{"formula": "Ag₇F₁₂Pd", "sg": "R3̄, #148", "xc": "r²SCAN", "energy above the convex hull [meV atom⁻¹]": 67, "cohesive energy E_c [eV/atom]": 2.98, "DOS(E_F) [per eV per atom]": 0.24, "bare electronic specific heat coefficient γ [mJ/(mol K²)]": 11.4, "mass per unit volume [g/cm3]": 6.07}